## SnAlSb [#164]
r2SCAN results
unit cell volume (Z = 2): 191.7 Å³